When WVN (R3m) is calculated with LDA, the unit cell volume (hexagonal axes) is 98.47 Å³ and the number of formula units Z is 3.